triclinic V₁₀Mg₉O₂₄ (P1̄, triclinic) / r²SCAN+U / effective density of states in the valence band at 300 K: 4.8e+20 cm⁻³ / splitting between the top valence band and the next same-spin band: 0.40 eV / energy distance to the opposite-spin VBM: 0.59 eV
Tl2CuVCl6 (P-3m1) / r²SCAN+U+rVV10 / effective density of states in the valence band at 300 K: 9.9e+20 cm⁻³ / splitting between the top valence band and the next same-spin band: 0.00 eV / energy distance to the opposite-spin VBM: 0.11 eV
monoclinic Mo₄O₂₄P₅ (Cc, monoclinic) / r²SCAN+U / effective density of states in the valence band at 300 K: 6.7e+20 cm⁻³ / splitting between the top valence band and the next same-spin band: 0.00 eV / energy distance to the opposite-spin VBM: 1.22 eV
monoclinic TiAmO₃Cl (C2/m, monoclinic) / r²SCAN / effective density of states in the valence band at 300 K: 4.1e+20 cm⁻³ / splitting between the top valence band and the next same-spin band: 0.04 eV / energy distance to the opposite-spin VBM: 2.20 eV
triclinic Cr₃NiP₆Te₂O₂₄ (P1, triclinic) / r²SCAN+U / effective density of states in the valence band at 300 K: 5.2e+20 cm⁻³ / splitting between the top valence band and the next same-spin band: 0.37 eV / energy distance to the opposite-spin VBM: 0.42 eV
rhombohedral Pd₃LiFr₂F₁₂ (R3̄m, rhombohedral) / r²SCAN / effective density of states in the valence band at 300 K: 7.6e+19 cm⁻³ / splitting between the top valence band and the next same-spin band: 0.64 eV / energy distance to the opposite-spin VBM: 0.07 eV
tetragonal K₂NbCl₆ (potassium hexachloroniobate(IV)) (P4/mnc, tetragonal) / r²SCAN+rVV10 / effective density of states in the valence band at 300 K: 6e+19 cm⁻³ / splitting between the top valence band and the next same-spin band: 0.15 eV / energy distance to the opposite-spin VBM: 2.58 eV
Cs2KAmCl6 (Fm-3m) / r²SCAN+rVV10 / effective density of states in the valence band at 300 K: 1e+21 cm⁻³ / splitting between the top valence band and the next same-spin band: 0.00 eV / energy distance to the opposite-spin VBM: 1.81 eV